We ran r²SCAN on NaCuVF$_{6}$ [Pc, monoclinic] and found that its density is 3.57 g/cm³, its energy above competing phases is 52 meV/atom and its cohesive energy is 4.37 eV/atom. We ran r2SCAN+rVV10 on ZrBr [P3m1, trigonal] and found that its density is 5.74 g/cm³, its energy above competing phases is 69 meV/atom, its cohesive energy is 4.84 eV/atom and its states at Fermi level is 0.44 per eV per atom. When BaCrReO$_{6}$ [F$\bar{4}$3m, cubic] is calculated with r2SCAN+U, the density is 6.74 g/cm³ and the energy above competing phases is 136 meV/atom. When Pm$_{2}$S [P$\bar{3}$m1, trigonal] is calculated with r2SCAN+rVV10, the density is 6.26 g/cm³, the energy above competing phases is 58 meV/atom and the states at Fermi level is 0.54 per eV per atom.